| crystal | symmetry | experiment | method | result |
|---|---|---|---|---|
| CuAuCl4 | C2/c | - | r²SCAN+D4 | density 5.00 g/cm³ |
| CrNaP2S6 | Fdd2 | - | r2SCAN | density 2.32 g/cm³; energy above competing phases -39 meV/atom; cohesive energy 3.64 eV/atom |
| CNTiW | P4/mmm | - | PBEsol | density 10.91 g/cm³; mean distance to the nearest neighbour 2.132 Å; lattice constant a 3.033 Å; lattice constant c 4.264 Å; mean distance from the W site to its 6 nearest neighbours 2.141 Å |
| LiAlH4 | P3121 | LiAlH4 (P21/c): density = 0.917 g/cm³ (relative density), cohesive energy = 1472.7 kJ/mol (standard enthalpy of atomisation at 298 K) | r2SCAN | density 0.81 g/cm³; energy above competing phases 31 meV/atom; cohesive energy 2.61 eV/atom |
| B2GaO6Y | R-3 | - | r2SCAN | density 4.53 g/cm³; energy above competing phases 11 meV/atom; cohesive energy 6.49 eV/atom |
| NaS4YZr | Imma | - | r2SCAN | density 3.14 g/cm³; energy above competing phases 35 meV/atom; cohesive energy 5.20 eV/atom |
| BaCo2HoO6 | R3 | - | PBEsol | density 7.82 g/cm³; states at Fermi level 0.92 per eV per atom |
| copper monobromide-IV | - | CuBr (F-43m): cohesive energy = 135 kcal/mol (thermochemical cycle); CuBr (sphalerite, F-43m): density = 5.06 g/cm³ | r²SCAN+rVV10 | density 5.58 g/cm³; energy above competing phases 51 meV/atom; cohesive energy 3.11 eV/atom |
| B2BeO4 | I-42d | - | r2SCAN | density 3.43 g/cm³; cohesive energy 6.52 eV/atom |
| K3NaO8W2 | P-3m1 | - | r2SCAN | density 4.42 g/cm³; energy above competing phases 9 meV/atom; cohesive energy 5.36 eV/atom |
| BiO2Tl | I-4m2 | - | PBEsol | density 9.01 g/cm³ |
| As2K2LaNa | Ibam | - | r2SCAN | density 3.11 g/cm³; energy above competing phases 68 meV/atom; cohesive energy 2.96 eV/atom |
| Ni12GaSi6 | R-3m | - | PBE | density 6.55 g/cm³; energy above competing phases 191 meV/atom; cohesive energy 4.92 eV/atom; states at Fermi level 0.33 per eV per atom |
| AlCu2LiP2 | P-3m1 | - | r2SCAN | density 4.16 g/cm³; cohesive energy 3.54 eV/atom; states at Fermi level 0.136 per eV per atom |
| Rb9I7 | Immm | - | r²SCAN+rVV10 | density 3.14 g/cm³; cohesive energy 2.55 eV/atom |
| AlTa2Ti | P4/mmm | - | PBEsol | density 10.90 g/cm³; mean distance to the nearest neighbour 2.796 Å; lattice constant a 3.365 Å; lattice constant c 5.872 Å; mean distance from the Ta site to its 14 nearest neighbours 2.979 Å |
| LiBePO4 (lithium beryllium phosphate) | I-4 | - | r2SCAN | density 2.70 g/cm³; energy above competing phases 12 meV/atom; cohesive energy 5.56 eV/atom |
| BaHfO6SrTi | P4/mmm | - | PBEsol | density 6.930 g/cm³; mean distance to the nearest neighbour 2.149 Å; lattice constant a 5.688 Å; lattice constant c 8.108 Å |
| ILa2Ru2 | P-6m2 | - | r²SCAN+rVV10 | density 7.02 g/cm³; energy above competing phases 8 meV/atom; cohesive energy 5.34 eV/atom; states at Fermi level 0.45 per eV per atom |
| NaO6SbW | P1 | - | r2SCAN | density 6.47 g/cm³; cohesive energy 5.16 eV/atom |
| Au3KS2 | R-3m | - | r²SCAN+rVV10 | density 6.66 g/cm³; energy above competing phases 42 meV/atom; cohesive energy 3.51 eV/atom |
| FeLiNi3O5 | Cm | - | r²SCAN+U | density 5.83 g/cm³ |
| BaNi2Si2 | I4/mmm | - | PBE | density 5.26 g/cm³; energy above competing phases 65 meV/atom; cohesive energy 4.61 eV/atom; states at Fermi level 0.55 per eV per atom |
| CuSeTl | P4/nmm | - | vdW-DF3-opt2 | density 8.49 g/cm³; energy above competing phases 24 meV/atom |